First-principles data

| Crystal | Functional | Remark | Maximum p-type power factor (direction-averaged, from a model fitted to full matrix elements) [μW/(cm K²)] |
|---|---|---|---|
| zincblende AlN | a model fitted to full electron-phonon transport (PBEsol, on bands fitted to HSE06's, with spin-orbit coupling) | not converged | 58 |